{"compound": "C6H6Cl2N2O", "space_group": "P-1", "method": "HSE06+D3", "volume of the conventional unit cell (34 atoms) [Å³]": 392.4}
{"compound": "In2Al2N3As", "space_group": "Cmm2", "method": "MS1", "cell volume (Z = 2) [Å³]": 248.7, "volume per atom [Å³]": 15.54}
{"compound": "HfZr2TiO8", "space_group": "P-4m2", "method": "SevenNet-0 (machine-learned potential)", "cell volume V [Å³]": 134.3, "number of atoms in the cell": 12}
{"compound": "Au3TlO2", "space_group": "P-3m1", "method": "DFT (PBE)", "cell volume V [Å³]": 135.3, "number of formula units Z": 1}
{"compound": "TaPaBaO6", "space_group": "F-43m", "method": "r2SCAN meta-GGA", "cell volume (Z = 4) [Å³]": 579.2, "volume per atom [Å³]": 16.09}
{"compound": "AlGaInBSb4", "space_group": "Cm", "method": "PET-MAD-S 1.6 (machine-learned potential)", "unit-cell volume (16 atoms) [Å³]": 440.1}
{"compound": "Sn2Si3", "space_group": "Cm", "method": "HSE06 hybrid DFT", "unit-cell volume [Å³]": 504.5, "number of formula units Z": 4, "volume per atom [Å³]": 25.22}
{"compound": "Nb4Na2O5Cl2", "space_group": "I4/mmm", "method": "r2SCAN meta-GGA", "cell volume V [Å³]": 395.5, "number of formula units Z": 2, "volume per atom [Å³]": 15.21}
{"compound": "PtSnS", "space_group": "Pca21", "method": "DFT (PBEsol)", "volume of the unit cell (12 atoms) [Å³]": 228.3}
{"compound": "AgInSSe", "space_group": "R-3m", "method": "r2SCAN meta-GGA", "cell volume (hexagonal axes, 24 atoms) [Å³]": 556.8, "volume per atom [Å³]": 23.20}
{"compound": "ZrTi3Co4Sb4", "space_group": "P-43m", "method": "DFT (PBEsol)", "unit cell volume [Å³]": 202.7, "number of formula units Z": 1}
{"compound": "orthorhombic palladium disulfide", "method": "r2SCAN-L", "cell volume V [Å³]": 244.1, "number of formula units Z": 4}
{"compound": "C7H8Se", "space_group": "P2_1", "method": "HSE06+D3(BJ)", "unit cell volume [Å³]": 339.6, "number of atoms in the cell": 32, "volume per atom [Å³]": 10.61}
{"compound": "Zn7CdS7Se", "space_group": "P3m1", "method": "r2SCAN meta-GGA", "volume of the unit cell [Å³]": 329.2, "number of formula units Z": 1, "volume per atom [Å³]": 20.58}
{"compound": "BaAl2HfO6", "space_group": "I-42m", "method": "DFT (PBEsol)", "volume of the unit cell [Å³]": 212.0, "number of atoms in the cell": 20}
{"compound": "ordered SiTe0.5Se1.5", "space_group": "P4_2nm", "method": "r2SCAN+rVV10", "conventional cell volume [Å³]": 316.6, "number of atoms in the cell": 12}
{"compound": "Sn3LaSi3", "space_group": "P-3", "method": "r2SCAN meta-GGA", "cell volume (Z = 10) [Å³]": 1713}
{"compound": "CsSb2BSe5", "space_group": "P-1", "method": "r2SCAN+rVV10", "unit cell volume (18 atoms) [Å³]": 583.4}
{"compound": "ordered Zr0.5Ti0.5C", "space_group": "Pmmn", "method": "vdW-DF-C09", "unit cell volume (8 atoms) [Å³]": 91.59}
{"compound": "OsHBrCl5", "space_group": "Cm", "method": "rev-vdW-DF2", "unit cell volume [Å³]": 377.2, "number of formula units Z": 2, "volume per atom [Å³]": 23.57}
{"compound": "CoPtOSe", "space_group": "R3m", "method": "PET-OMat-S (machine-learned potential)", "unit cell volume (hexagonal axes) [Å³]": 180.8, "number of formula units Z": 3}
{"compound": "InMgCa", "space_group": "P4/nmm", "method": "MACE-MPA-0 (machine-learned potential)", "cell volume V [Å³]": 171.3, "number of atoms in the cell": 6}
{"compound": "geversite (platinum diantimonide)", "method": "r2SCAN meta-GGA", "volume of the unit cell (12 atoms) [Å³]": 275.1}
{"compound": "Ca8Ge15OsO40", "space_group": "Pm", "method": "r2SCANh", "volume of the unit cell [Å³]": 690.6, "number of atoms in the cell": 64}
{"compound": "lanthanum titanium oxynitride", "space_group": "I2_12_12_1", "method": "r2SCAN meta-GGA", "unit cell volume [Å³]": 245.6, "number of formula units Z": 4}
{"compound": "ScSbIn2O6", "space_group": "R3", "method": "MACE-MPA-0 (machine-learned potential)", "unit cell volume (hexagonal axes, Z = 6) [Å³]": 807.9}
{"compound": "Be2ReO3C3N3", "space_group": "R3", "method": "r2SCAN meta-GGA", "cell volume V (hexagonal axes) [Å³]": 398.9, "number of atoms in the cell": 36}
{"compound": "AsPS4", "space_group": "Cc", "method": "r2SCAN meta-GGA", "unit cell volume [Å³]": 718.3, "number of formula units Z": 4}
{"compound": "CuAu-ordered AlGaAs2", "space_group": "P-4m2", "method": "r2SCAN meta-GGA", "volume of the unit cell [Å³]": 91.24, "number of formula units Z": 1}
{"compound": "La2HfO2", "space_group": "I4/mmm", "method": "r2SCAN meta-GGA", "cell volume (Z = 2) [Å³]": 256.2, "volume per atom [Å³]": 25.62}
{"compound": "MoSi", "space_group": "P2_13", "method": "r2SCAN meta-GGA", "cell volume V [Å³]": 114.6, "number of formula units Z": 4}
{"compound": "TiRhAs", "space_group": "F-43m", "method": "r2SCAN meta-GGA", "cell volume V (12 atoms) [Å³]": 201.2, "volume per atom [Å³]": 16.77}